DFT results

[r²SCAN with HSE06 band edges] In3AlP4 (P-43m), In on Al's site, in the growth that favours it most: formation energy with Fermi level in mid gap = -0.07 eV
[r²SCAN with HSE06 band edges] SrB₂S₄ (P2₁/c), Vac_S, site 4e, (x, y, z) = (0.37, 0.6, 0.83), μ limit with the lowest defect E_form (remark: further charges may be stable): formation energy with Fermi level in mid gap = 2.38 eV